formula; space group; functional; σ_abs/V for a small spherical nanoparticle in water at λ = 400–700 nm [μm²/μm³]; σ_abs/V for a small spherical nanoparticle in water at λ = 700–1350 nm [μm²/μm³]
YTiB4; P6/mmm; DFT (r2SCAN); 14; 9.0
rhombohedral Au2 Ca1 Ga1; R-3m; DFT (r2SCAN); 36; 4.5